DFT results

| formula | space group | method | result |
|---|---|---|---|
| CdGeSr | Pnma, No. 62 | DFT (r2SCAN) | cell volume 307.3 Å³; number of formula units Z 4 |
| Al4As3Sb | R3m, No. 160 | DFT (PBE) | cell volume (hexagonal axes) 603.5 Å³; number of formula units Z 3 |
| BaTaBiO6 | P312 | PBEsol+U | unit cell volume 148.2 Å³; number of atoms in the cell 9; volume per atom 16.46 Å³ |
| ordered Sn0.5Si0.5C | P3m1, No. 156 | DFT (r2SCAN) | conventional cell volume 169.1 Å³; number of atoms in the cell 12 |
| K2NaS4Sb | I-42m, No. 121 | r2SCAN+rVV10 | cell volume V 415.8 Å³; number of formula units Z 2 |
| Lu4Sc2C3S3 | C2/c | DFT (r2SCAN) | conventional cell volume 805.4 Å³; number of atoms in the cell 48; volume per atom 16.78 Å³ |
| weberite-type La3O7Ta | Cmcm, No. 63 | DFT (r2SCAN) | unit-cell volume (44 atoms) 660.0 Å³; volume per atom 15.00 Å³ |
| Ag3La2Sc | P4/mmm, No. 123 | hybrid DFT (HSE06) | unit cell volume 151.8 Å³; number of atoms in the cell 6 |
| Ag7Au2Sn3 | Amm2, No. 38 | DFT (r2SCAN) | cell volume V 468.6 Å³; number of formula units Z 2; volume per atom 19.53 Å³ |
| Ag7Au6Co7Mg3O26Pt3 | R3, No. 146 | r2SCAN+U | unit cell volume (hexagonal axes, 156 atoms) 1830 Å³ |
| B2BaBe2F2NiO6 | P-3, No. 147 | PET-OMat-S (machine-learned potential) | unit cell volume (Z = 1) 145.8 Å³ |
| ZrSiC2 | P63mc | DFT (r2SCAN) | cell volume (Z = 2) 106.6 Å³; volume per atom 13.32 Å³ |
| GeNdPt | Pnma, No. 62 | DFT (PBE) | conventional cell volume 252.8 Å³; number of atoms in the cell 12 |
| ScPd2Ag | Fm-3m | DFT (PBE) | unit cell volume 273.3 Å³; number of formula units Z 4 |
| GdLaLiTe3 | Cmcm, No. 63 | DFT (PBE) | unit cell volume 726.2 Å³; number of formula units Z 4; volume per atom 30.26 Å³ |
| Ti3NiPd2Ge3 | Amm2 | DFT (r2SCAN) | volume of the conventional unit cell (18 atoms) 268.7 Å³ |
| CaCu5-type LaNi5 | P6/mmm, No. 191 | DFT (r2SCAN) | conventional cell volume (Z = 1) 83.94 Å³; volume per atom 13.99 Å³ |
| HgZnI4 | Pban | vdW-DF-cx | cell volume 453.2 Å³; number of atoms in the cell 12 |
| ZrTa2B6 | P6/mmm | DFT (r2SCAN) | cell volume 85.23 Å³; number of atoms in the cell 9 |
| K2Se2Zn | Ibam, No. 72 | N12 | conventional cell volume (Z = 4) 583.5 Å³; volume per atom 29.18 Å³ |
| Ag4InY5 | P4/mmm, No. 123 | DFT (r2SCAN) | cell volume V (Z = 1) 243.9 Å³; volume per atom 24.39 Å³ |
| Pb6SSe5 | C2/m | MACE-MPA-0 (machine-learned potential) | cell volume V (24 atoms) 713.6 Å³ |
| K2TaTe4Tl | I-4, No. 82 | r2SCAN+rVV10 | cell volume 664.0 Å³; number of formula units Z 2 |
| SiTiZr | P-62m, No. 189 | DFT (r2SCAN) | unit cell volume (9 atoms) 158.4 Å³; volume per atom 17.60 Å³ |